First-principles data

When Ca2RuIrGaSi (space group Pmm2) is calculated with rev-vdW-DF2, the unit-cell volume is 123.8 Å³, the number of atoms in the cell is 6 and the volume per atom is 20.63 Å³.

When SbBO$_{3}$ (space group P2$_{1}$2$_{1}$2$_{1}$) is calculated with r2SCAN+rVV10, the unit-cell volume (Z = 4) is 258.2 Å³.